Crystal, Space group, System, Method, Remark, Vacuum work function [eV], measured
D019 Fe3Ga, -, (10-10) facet, r2SCAN meta-GGA, -, 4.6, -
BaRh5P3, Cmcm, (010) facet, r2SCAN meta-GGA, -, 4.3, -
Mn2NbSb, I4/mmm, (211) surface, r2SCAN meta-GGA, -, 4.3, -
Sr2PdAuIn4, Amm2, "(100) facet, outermost layer half a plane of In, subsurface SrAu", r2SCAN meta-GGA, -, 3.7, -
D019 ZrNi3, -, "(10-10) facet, nonmagnetic calculation", DFT (PBEsol), -, 4.0, -
CrRu4Ga2Al, P4/mmm, (112) facet, r2SCAN meta-GGA, -, 4.7, -
Fe2CoB2, P4/mbm, "(101) facet, slab thickness = 3.8 Å", r2SCAN meta-GGA, doubtful, 4.4, -
IrSbP, P2_1/c, "(001) facet, slab thickness = 11.5 Å", WC, -, 4.8, -
MnNi3Ge2, P6_3/mmc, (11-20) facet, r2SCAN meta-GGA, -, 4.8, -
CrFe3As4, P-42m, (001) facet, r2SCAN meta-GGA, -, 5.2, -
ordered Sr0.0625Ca0.9375, P4/mmm, "(001) facet, outermost layer 2 Ca, subsurface 2 Ca, 2 Ca, 2 Ca, 2 Ca, 2 Ca and 2 Ca", r2SCAN meta-GGA, -, 2.8, -
Ru3Si, P4/mmm, "(001) facet, outermost layer half a plane of Si, subsurface Ru", r2SCAN meta-GGA, -, 4.7, -
tetragonal CrB, I41/amd, "(112) surface, ending in B over Cr", r2SCAN meta-GGA, -, 5.1, CrB (Cmcm): work function = 3 eV (thermionic emission)
WB4, P63/mmc, (20-21) surface, r2SCAN meta-GGA, -, 5.2, -
Heusler Au2ZrIn, Fm-3m, "(111) facet, outermost layer Au, subsurface Zr", r2SCAN meta-GGA, -, 5.0, -
VW8, I4/mmm, "(110) facet, slab thickness = 13.3 Å", HSEsol, -, 5.0, -
Hf2NiGeSi, -, "(010) film, about 8 Å thick (on the ordered crystal's own axes), with Pd for the outermost Ge", HSE06 hybrid DFT, -, 4.2, -
La5Pt2O12, C2/m, "(001) facet, outermost layer LaO2, subsurface 2 O", r2SCAN meta-GGA, -, 4.6, -
Sr3MnN4, P1, "(100) facet, outermost layer Sr, subsurface N and Sr", r2SCAN meta-GGA, -, 2.1, -
Pt3Ag, R-3m, "(11-20) surface, 4.1 Å film", HISS, -, 4.8, -
V2IrB2, Pnnm, (031) facet, DFT (PBEsol), -, 5.0, -
Lu3Pt4, R-3, (11-20) facet, r²SCAN+rVV10, -, 4.2, -
Mg3RuRh2Sn3, P-62m, "(10-10) surface, 13.0 Å film", rMS-RPBEl, -, 4.1, -
Cu2HgGeSe3S, Cm, "(110) surface, ending in Hg over Se and Cu", r2SCAN meta-GGA, -, 4.8, -